Formula & Space group & Functional & Remark & Result \\
\hline
Sn2GaHgO6 & R3 & GGA-PBEsol & - & unit-cell volume (hexagonal axes) 372.3 Å³; number of atoms in the cell 30 \\
Zr2S3Se & P3m1 & rVV10 & - & unit-cell volume 142.8 Å³; number of formula units Z 1; volume per atom 23.80 Å³ \\
ScFe2WN & P4/mmm & PET-OMat-S (machine-learned potential) & - & unit-cell volume 63.88 Å³; number of formula units Z 1 \\
ordered Ba0.5Ca0.5Se & P63/mmc & GGA-PBEsol & - & unit-cell volume 237.8 Å³; number of atoms in the cell 8 \\
Ti3AlO6 & P21/c & r²SCAN & - & unit-cell volume (80 atoms) 791.2 Å³ \\
Ga3In2N5 & R3m & r²SCAN & - & unit-cell volume (hexagonal axes) 392.6 Å³; number of formula units Z 3 \\
MoTiSi4 & F222 & GGA-PBEsol & - & unit-cell volume (Z = 4) 324.1 Å³ \\
Ti2NbCN2 & I4mm & PET-OMat-S (machine-learned potential) & - & unit-cell volume (Z = 2) 124.3 Å³; volume per atom 10.36 Å³ \\
Td-WSe2 & - & GFN1-xTB (tight binding) & doubtful: it relaxed to a cell whose proportions differ from the given one's by over 8% & unit-cell volume 226.8 Å³; number of formula units Z 4 \\
BeHgCdTe3 & Imm2 & BLYP & - & unit-cell volume 403.7 Å³; number of atoms in the cell 12; volume per atom 33.65 Å³ \\
Ta2H7SiAs3O18 & P1 & r²SCAN & - & unit-cell volume (Z = 1) 344.1 Å³ \\
BiPt4Li2AsO8 & P4mm & SevenNet-0 (machine-learned potential) & - & unit-cell volume 211.9 Å³; number of atoms in the cell 16 \\